First-principles data

trigonal Mg2AsI (P-3m1, #164); r²SCAN+rVV10; net magnetic moment μ: 0.00 Bohr magnetons per atom
γ-SnF2 (P4_12_12, #92); r²SCAN+rVV10; net magnetic moment μ: 0.00 Bohr magnetons per atom
tetragonal TlKS2 (I-42d, #122); HSE06; net magnetic moment μ: 0.00 Bohr magnetons per atom
TiRuCN (P4/mmm), on the lattice of TiHfCN; LDA; net magnetic moment μ: 0.15 Bohr magnetons per atom
hexagonal Al3Zr2C4 (P6_3/mmc, #194); r2SCAN; net magnetic moment μ: 0.00 Bohr magnetons per atom
tetragonal Ni2MgB2 (I4/mmm, #139); r2SCAN; net magnetic moment μ: 0.00 Bohr magnetons per atom
cubic Laves phase Ni2Pu (Fd-3m, #227); PBE; net magnetic moment μ: 1.70 Bohr magnetons per atom
Ir2P3H9 (R32); r2SCAN; net magnetic moment μ: 0.00 Bohr magnetons per atom